DFT results

ordered W0.5Mo0.5Te2 in Pmn2_1, orthorhombic by revPBE → computed band-gap energy 0.00 eV